LaZn₅/4H-SiC (0001) Schottky junction / r²SCAN / interface energy: 1.72 J/m²
HgPbMn₂Te₄ (space group C2/m) / r²SCAN / formation energy: -0.38 eV/atom